First-principles data

In₄Au₄La₃ (Immm)
functional: DFT-r2SCAN
abs. cross section per particle volume (small sphere in water, 400–700 nm): 16 μm²/μm³
abs. cross section per particle volume (small sphere in water, 700–1350 nm): 5.8 μm²/μm³

Al₂AuPd₂ (P4/mbm)
functional: DFT-r2SCAN
abs. cross section per particle volume (small sphere in water, 400–700 nm): 18 μm²/μm³
abs. cross section per particle volume (small sphere in water, 700–1350 nm): 6.7 μm²/μm³